Calculated properties

CrGeNbO6 [P4_2nm] | r²SCAN+U | vibrational entropy (50 K) 4.5 J/(mol K) | vibrational entropy (100 K) 23.4 J/(mol K) | vibrational entropy (200 K) 80.1 J/(mol K) | vibrational entropy (298 K) 136.8 J/(mol K) | vibrational entropy (600 K) 266.4 J/(mol K) | vibrational entropy (1000 K) 374.4 J/(mol K)
La-In-Al compound La3In2Al [P-3m1] | r2SCAN | energy above hull 50 meV/atom | cohesive energy 3.91 eV/atom | states at Fermi level 0.35 per eV per atom | unenhanced Sommerfeld coefficient 5.04 mJ/(mol K²) | density 6.22 g/cm³
silver magnesium indium selenide Ag2MgInSe4 [I-4] | r²SCAN+rVV10 | energy above hull 92 meV/atom | cohesive energy 3.25 eV/atom | states at Fermi level 0.78 per eV per atom | unenhanced Sommerfeld coefficient 14.80 mJ/(mol K²) | density 5.21 g/cm³
Sc-Ni-Ag compound ScNi4Ag [F-43m] | r2SCAN | energy above hull 1 meV/atom | cohesive energy 4.52 eV/atom | states at Fermi level 0.79 per eV per atom | unenhanced Sommerfeld coefficient 11.10 mJ/(mol K²) | density 8.29 g/cm³